trigonal Sm2Te3O12 (space group P-3m1, #164); HSE06 hybrid DFT (remark: 4f levels left out); calculated minimum direct band gap: 4.25 eV